Calculated properties

* PrRh2P2 (P4/nmm): r2SCAN meta-GGA (remark: 4f moments left out) total magnetic moment per formula unit 0.00 μB
* Cu2CoSiO4 (I-42m): DFT (PBE) (remark: another spin order may be lower) total spin moment 3.04 μB/formula unit
* Si2ICl (P3m1): r2SCAN+rVV10 magnetic moment per formula unit 0.00 μB
* HfTiN (Cmmm): r2SCAN meta-GGA total magnetic moment per formula unit 0.00 μB
* Ta5VPd2 (P-4m2): DFT (PBEsol) total magnetization 0.23 μB per formula unit
* Fe3RuN (Pm-3m): r2SCAN meta-GGA magnetic moment 10.46 μB per formula unit
* KNdBe4P4 (P-3m1): r2SCAN meta-GGA (remark: 4f moments left out) magnetic moment 0.00 μB per formula unit
* MgMn4Se2Te3 (I-4m2): DFT (PBEsol) (remark: another spin order may be lower) total magnetic moment per formula unit 19.64 μB
* BaNbS3 (P63/mmc): DFT (PBEsol) magnetic moment 0.00 μB per formula unit
* K6Te5 (C2/m): DFT (PBE) total magnetic moment 0.00 μB/formula unit
* ScRu2Ge (Fm-3m): r2SCAN meta-GGA net moment per formula unit 0.00 μB
* RbVS2 (C2/c): r2SCAN+rVV10 total magnetic moment 0.00 μB/formula unit
* Sc4AsSe3 (P63/mmc): r2SCAN meta-GGA magnetic moment 0.00 μB per formula unit
* GeAsSe (Pnna): HSE06+D3 net magnetic moment 0.00 μB/formula unit
* chalcopyrite InAlAs2 (I-42d): HSE06 hybrid DFT magnetic moment per formula unit 0.00 μB
* LiCrF3 (P213): revPBE (remark: another spin order may be lower) total spin moment 4.0 μB/formula unit
* Ho2MgO4 (Fd-3m): r2SCAN meta-GGA (remark: 4f moments left out) magnetic moment 0.00 μB/formula unit
* NaCuMnSe2 (P3m1): r2SCAN+rVV10 net magnetic moment 0.00 μB per formula unit
* InSnF5 (C2/c): HSEsol net magnetic moment 0.00 μB per formula unit
* TlHo2(AsO4)3 (C2/c): r2SCAN+rVV10 (remark: 4f moments left out) net magnetic moment 0.00 μB/formula unit
* CaCuMgVSe4 (Cmc21): r2SCAN meta-GGA magnetic moment per formula unit 2.0 μB
* LaTa3O9 (P21/m): HSE06 hybrid DFT magnetic moment 0.00 μB/formula unit
* La2RuAlO6 (I4/m): DFT (PBEsol) (remark: another spin order may be lower) magnetic moment 1.00 μB/formula unit
* KAuTe (Pmma): BEEF-vdW magnetic moment 0.00 μB per formula unit
* V2CrFe (P4/mmm): r2SCAN meta-GGA total magnetization per formula unit 0.53 μ_B
* Mn3TeO6 (trimanganese tellurate) (R-3): PBE+U magnetic moment per formula unit 0.00 μB
* Ni9CuAl2 (P4/mmm): r2SCAN meta-GGA net magnetic moment 3.82 μB/formula unit
* KNi2IO6 (R3): vdW-DF2 (remark: not the ground state) total spin moment 3.93 μB/formula unit
* CaZn2F6 (P-31m): r2SCAN meta-GGA total magnetization per formula unit 0.00 μ_B
* brownmillerite Sr2In2O5 (Ima2): r2SCAN meta-GGA magnetic moment per formula unit 0.00 μB
* ScW(PO4)3 (R-3): r2SCAN meta-GGA total magnetic moment per formula unit 0.00 μB
* Nd3SbO3 (C2/m): r2SCAN+rVV10 (remark: 4f moments left out) magnetic moment 0.00 μB/formula unit